Compound & Symmetry & Method & Result \\
\hline
monoclinic Ga2SeSTe & Cc & SevenNet-l3i5 (machine-learned potential) & unit cell volume 574.7 Å³; number of atoms in the cell 20 \\
zinc-blende BePo & - & r2SCAN & unit cell volume 202.3 Å³; number of atoms in the cell 8 \\
GaOCl & P2$_1$/m & r2SCAN+D3(BJ)-ATM+SOC & unit cell volume 110.1 Å³; number of atoms in the cell 6 \\
Cu2PbSnS5 & P3m1 & rev-vdW-DF2 & unit cell volume 175.2 Å³; number of atoms in the cell 9; volume per atom 19.47 Å³ \\